AuCd2Rh3Y2 in P-4m2 by r2SCAN+rVV10 → states at Fermi level 0.318 per eV per atom